| Crystal | Space group | Method | Total magnetic moment [μB per formula unit] | Volume magnetization μ_0M [T] |
|---|---|---|---|---|
| LiCmP4O12 | C2/c | DFT-r2SCAN | 7 | 0.36 |